First-principles data

Ga3PAs2 (Pmm2) / DFT-PBEsol / enthalpy of formation -0.34 eV per atom
La2Pd2Pt4Si (No. 139) / DFT-r2SCAN / enthalpy of formation -1.01 eV per atom
AgBiS2 (No. 141) / DFT-r2SCAN / enthalpy of formation -0.28 eV per atom; vs experimental value: AgBiS2 (phase not stated): formation enthalpy -0.3073 eV/atom (298 K, EMF)
Ba3In4O9 (No. 155) / DFT-r2SCAN / enthalpy of formation -2.24 eV per atom
Rb2BePo2 (No. 72) / r2SCAN+rVV10 / enthalpy of formation -0.76 eV per atom
Rh2HfSn (No. 139) / DFT-r2SCAN / enthalpy of formation -0.84 eV per atom
SrCaPbSnO6 (No. 7) / MACE-MPA-0 (machine-learned potential) / enthalpy of formation -2.14 eV per atom
Y5Rh2Sb (No. 140) / DFT-r2SCAN / enthalpy of formation -0.84 eV per atom